Calculated properties

r2SCAN+rVV10 predicts that Y3Ga2Te2 (space group P-6m2) (remark: the magnetic order is undecided) has a net magnetisation per formula unit of 0.00 μB.

HSE06 gives monoclinic CrMn$_{2}$Te$_{6}$ (space group C2/m) (remark: another spin order may be lower) a total magnetic moment of 8.86 μB/formula unit.

r2SCAN predicts that orthorhombic Th$_{3}$Ba$_{4}$O$_{10}$ (space group Pbca) has a net moment of 0.00 μB/formula unit.

r2SCAN+rVV10 predicts that monoclinic SnNa$_{2}$TeO$_{6}$ (space group P2$_{1}$/c) has a total spin moment of 0.00 μB/formula unit.